{"compound": "Ni5GaAs", "space_group": "P4/mmm", "method": "linear response in PBEsol", "electron-phonon coupling λ": 0.08}
{"compound": "Ca2C", "space_group": "C2/m", "method": "linear response in PBEsol", "electron-phonon coupling λ": 0.26}
{"compound": "Na2Au", "space_group": "I4/mcm", "method": "linear response in PBEsol", "electron-phonon coupling λ": 0.20}
{"compound": "Ba4PtGa2", "space_group": "P-3m1", "method": "linear response in PBEsol", "electron-phonon coupling λ": 0.18}